First-principles data

At the Boltzmann equation in r²SCAN level, Cu2MgSiSe4 in Pmn21 shows a share of the lattice thermal conductivity that is tunnelling between modes at 300 K by the Boltzmann equation in r2SCAN of 3.63 %, a ratio of the best direction's lattice thermal conductivity to the worst's at 300 K by the Boltzmann equation in r2SCAN of 1.21, a lattice thermal conductivity in its worst direction at 300 K by the Boltzmann equation in r2SCAN of 3.08 W/(m K), a mean width of the phonons, as a share of their frequency, at 300 K by the Boltzmann equation in r2SCAN of 2.35 % and a mean lattice thermal conductivity at 300 K by the Boltzmann equation in r2SCAN of 3.52 W/(m K).
According to Boltzmann equation in r²SCAN, CaPo in Fm-3m has a share of the lattice thermal conductivity that is tunnelling between modes at 300 K by the Boltzmann equation in r2SCAN of 0.65 %, a ratio of the best direction's lattice thermal conductivity to the worst's at 300 K by the Boltzmann equation in r2SCAN of 1.00, a lattice thermal conductivity in its worst direction at 300 K by the Boltzmann equation in r2SCAN of 8.05 W/(m K), a mean width of the phonons, as a share of their frequency, at 300 K by the Boltzmann equation in r2SCAN of 2.23 % and a mean lattice thermal conductivity in r2SCAN at 300 K of 8 W/(m K).
At the Boltzmann equation in r²SCAN level, Ga2AlN3 in Imm2 shows a share of the lattice thermal conductivity that is tunnelling between modes at 300 K by the Boltzmann equation in r2SCAN of 0.07 %, a ratio of the best direction's lattice thermal conductivity to the worst's at 300 K by the Boltzmann equation in r2SCAN of 1.32, a lattice thermal conductivity in its worst direction at 300 K by the Boltzmann equation in r2SCAN of 113.80 W/(m K), a mean width of the phonons, as a share of their frequency, at 300 K by the Boltzmann equation in r2SCAN of 0.33 %, a mean lattice thermal conductivity at 300 K by the Boltzmann equation in r2SCAN of 126.75 W/(m K) and a mean lattice thermal conductivity in r2SCAN at 300 K in grains of 20 nm of 13.5 W/(m K).
According to Boltzmann equation in r²SCAN, chalcopyrite CdSiAs2 has a share of the lattice thermal conductivity that is tunnelling between modes at 300 K by the Boltzmann equation in r2SCAN of 1.52 %, a ratio of the best direction's lattice thermal conductivity to the worst's at 300 K by the Boltzmann equation in r2SCAN of 1.11, a lattice thermal conductivity in its worst direction at 300 K by the Boltzmann equation in r2SCAN of 7.14 W/(m K), a mean width of the phonons, as a share of their frequency, at 300 K by the Boltzmann equation in r2SCAN of 0.99 % and a mean lattice thermal conductivity in r2SCAN at 300 K of 7.7 W/(m K).